[PBEsol] Mg2SiGe2 (Cm): lowest zone-center optical phonon frequency (negative if imaginary) = 60.91 cm⁻¹
[HSE06+SOC] Au3NbTe4 (P-43m), p-type transport: peak thermoelectric power factor per relaxation time at 300 K = 7.4 ×10¹⁰ W/(m K² s), peak thermoelectric power factor per relaxation time at 600 K = 24 ×10¹⁰ W/(m K² s), peak thermoelectric power factor per relaxation time at 900 K = 42 ×10¹⁰ W/(m K² s)
[PBEsol] Al3PTe2 (I4/mmm) (remark: without LO-TO splitting): highest optical phonon frequency at Γ = 389 cm⁻¹
[r2SCAN] ScPTe (Pnma): resistivity–mean free path product along the worst axis = 672 ×10⁻¹⁶ Ω m²
[r2SCAN and r2SCAN+rVV10] W2MoSe6 (P-6m2) (remark: signs depend on the cell's orientation): electronic EO coefficient r22^el = 0.26 pm/V
[r2SCAN+rVV10 and PBEsol] CsGdTe4 (P4/nbm): frequency of the strongest IR mode = 124 cm⁻¹, IR intensity of the most intense mode = 344 km/mol, combined IR intensity of all vibrational modes = 443 km/mol, frequency of the highest polar LO mode = 168 cm⁻¹
[r2SCAN+rVV10] Ca2PuTe3 (Immm): calcium electric field gradient (Vzz) = 0.11 ×10²¹ V/m², EFG asymmetry parameter η at the Ca site = 0.03, abs(CQ) for Ca = 0.109 MHz, maximum calcium nuclear quadrupole resonance (NQR) frequency = 0.023 MHz
[r2SCAN] AcPd2Si2 (C2/c): magnetization M = 0.0 μB per atom